## AgCrP2Se6 [C2, no. 5]
r²SCAN+rVV10 and PBEsol+U results
effective e33 along the optimum direction: 0.06 C/m²
largest longitudinal piezoelectric modulus d: 1.0 pC/N
highest shear-mode piezoelectric charge coefficient: 3.2 pC/N
magnitude of the hydrostatic piezoelectric coefficient dh: 0.4 pC/N
effective g33 along the optimum direction: 7.0 mV m/N
max. coupling kt²: 0.0 %

## BaLuFe4O7 [P21]
r²SCAN+U and HSE06 results
effective e33 along the optimum direction: 0.85 C/m²
largest longitudinal piezoelectric modulus d: 9.6 pC/N
highest shear-mode piezoelectric charge coefficient: 18.6 pC/N
magnitude of the hydrostatic piezoelectric coefficient dh: 0.1 pC/N
effective g33 along the optimum direction: 63.7 mV m/N
max. coupling kt²: 2.8 %

## CeHf3O8 [P1, no. 1]
r2SCAN meta-GGA results
effective e33 along the optimum direction: 2.05 C/m²
largest longitudinal piezoelectric modulus d: 8.4 pC/N
highest shear-mode piezoelectric charge coefficient: 15.7 pC/N
magnitude of the hydrostatic piezoelectric coefficient dh: 7.9 pC/N
effective g33 along the optimum direction: 33.7 mV m/N
max. coupling kt²: 4.6 %

## La3WO6(BO3) [P63, no. 173]
r2SCAN meta-GGA results
effective e33 along the optimum direction: 2.93 C/m²
effective g33 along the optimum direction: 85.8 mV m/N

## HoAl3(BO3)4 [R32]
r2SCAN meta-GGA results
effective e33 along the optimum direction: 0.94 C/m²
largest longitudinal piezoelectric modulus d: 5.5 pC/N
highest shear-mode piezoelectric charge coefficient: 12.4 pC/N
magnitude of the hydrostatic piezoelectric coefficient dh: 0.0 pC/N
effective g33 along the optimum direction: 55.7 mV m/N
max. coupling kt²: 2.4 %

## BaS3 [P21212, no. 18]
r²SCAN+rVV10 and r²SCAN results
effective e33 along the optimum direction: 0.04 C/m²
largest longitudinal piezoelectric modulus d: 1.3 pC/N
highest shear-mode piezoelectric charge coefficient: 3.7 pC/N
magnitude of the hydrostatic piezoelectric coefficient dh: 0.0 pC/N
effective g33 along the optimum direction: 12.7 mV m/N
max. coupling kt²: 0.0 %

## Zn2SeS [R3m]
r2SCAN meta-GGA results
effective e33 along the optimum direction: 0.08 C/m²
largest longitudinal piezoelectric modulus d: 0.8 pC/N
highest shear-mode piezoelectric charge coefficient: 1.2 pC/N
magnitude of the hydrostatic piezoelectric coefficient dh: 0.2 pC/N
effective g33 along the optimum direction: 10.3 mV m/N
max. coupling kt²: 0.1 %

## Ag2BeGeS4 [I-4, no. 82]
r2SCAN meta-GGA results
effective e33 along the optimum direction: 0.27 C/m²
largest longitudinal piezoelectric modulus d: 5.7 pC/N
highest shear-mode piezoelectric charge coefficient: 14.2 pC/N
magnitude of the hydrostatic piezoelectric coefficient dh: 0.0 pC/N
effective g33 along the optimum direction: 68.1 mV m/N
max. coupling kt²: 0.8 %

## stannite Cu2ZnSiS4 [I-42m]
r2SCAN meta-GGA results
effective e33 along the optimum direction: 0.12 C/m²
largest longitudinal piezoelectric modulus d: 1.2 pC/N
highest shear-mode piezoelectric charge coefficient: 2.3 pC/N
magnitude of the hydrostatic piezoelectric coefficient dh: 0.0 pC/N
effective g33 along the optimum direction: 14.3 mV m/N
max. coupling kt²: 0.1 %

## Ca7H12Cl2 [P-6]
r2SCAN meta-GGA results
effective e33 along the optimum direction: 0.18 C/m²
largest longitudinal piezoelectric modulus d: 2.5 pC/N
highest shear-mode piezoelectric charge coefficient: 5.0 pC/N
magnitude of the hydrostatic piezoelectric coefficient dh: 0.0 pC/N
effective g33 along the optimum direction: 26.9 mV m/N
max. coupling kt²: 0.4 %